DFT results

1. Al₄SnSe₇ (#7), aluminum on the tin site, in the growth that favours it most: r2SCAN+rVV10 with HSE06 band edges formation energy with Fermi level in mid gap 1.47 eV
2. BPO₄ (100) [I4̄] covered by TiO₂ (110) [P4₂/mnm]: r2SCAN+rVV10 with HSE06 band edges valence offset (film less substrate) 2.51 eV, conduction offset (film less substrate) -3.76 eV
3. Ca6PtTe2 (P-62m): r2SCAN+rVV10 nearest neighbours (Ca–Pt) 2.98 Å, nearest neighbours (Ca–Te) 3.24 Å
4. Fe₄N (100) [Pm3̄m]/BaI₂ (100) [Pnma] interface: r2SCAN+rVV10 (remark: this method failed a lab check: work of separation) work of separation 0.96 J/m²